DFT results

r2SCAN+D4 gives Bi2OSCl2 [P-4m2] a cell volume V of 130.4 Å³ and a number of formula units Z of 1.